## intermetallic Ti2AgSn in P4/mmm
DFT-r2SCAN results
G: 62.4 GPa
elastic modulus: 158 GPa
Poisson ratio: 0.27
crystallographic density D_x: 7.35 g/cm^3
B: 113 GPa
universal anisotropic index: 0.65